CdZnTe2 (R3m) / PET-OMAD-S (machine-learned potential) / unit cell volume (hexagonal axes): 372.9 Å³ / number of formula units Z: 3